Calculated properties

Compound; Space group; Method; Remark; Result
BrI2Lu; P21/m; r²SCAN+D3(BJ); -; volume of the unit cell (Z = 2) 294.6 Å³
IrPd2; I4/mmm; r²SCAN; -; "volume of the unit cell 88.20 Å³; number of formula units Z 2"
Mo2S3Se3V; P3m1; optB88-vdW; -; "unit cell volume (Z = 1) 177.0 Å³; volume per atom 19.66 Å³"
N2NaSb; R-3m; SCAN; -; unit cell volume (hexagonal axes, 12 atoms) 149.3 Å³
LaMgO4Y; I4mm; GGA-PBE; -; unit cell volume (14 atoms) 182.5 Å³
Heusler Ni2VSn; Fm-3m; rev-vdW-DF2; -; "cell volume 217.6 Å³; number of atoms in the cell 16"
InP; -; SCAN; -; cell volume V (8 atoms) 204.0 Å³
GeSi3Ti4; Cmmm; vdW-DF3-opt1; -; "conventional cell volume 235.0 Å³; number of atoms in the cell 16; volume per atom 14.68 Å³"
NiPdRu2Si2; P4/mmm; rMS-RPBEl; -; "volume of the unit cell (Z = 1) 76.39 Å³; volume per atom 12.73 Å³"
O4ScTa; Cmc21; MACE-MPA-0 (machine-learned potential); -; "unit cell volume 312.8 Å³; number of formula units Z 4; volume per atom 13.03 Å³"
CuGa3P2Se2; P-4m2; r²SCAN; -; "cell volume V 168.1 Å³; number of atoms in the cell 8"
B12Na; Fm-3m; r²SCAN; -; unit-cell volume (Z = 4) 416.0 Å³
Nb3CS2; P-3m1; MACE-MPA-0 (machine-learned potential); -; unit-cell volume (12 atoms) 172.6 Å³
SbScSe3; Immm; MACE-MPA-0 (machine-learned potential); doubtful: it relaxed to a cell whose proportions differ from the given one's by over 8%; "unit cell volume (Z = 4) 536.2 Å³; volume per atom 26.81 Å³"
Al3Sn(BO3)4; R32; r²SCAN; -; "cell volume (hexagonal axes) 538.8 Å³; number of formula units Z 3"
B2Fe; P6/mmm; GGA-PBEsol; -; "conventional cell volume (Z = 1) 21.16 Å³; volume per atom 7.054 Å³"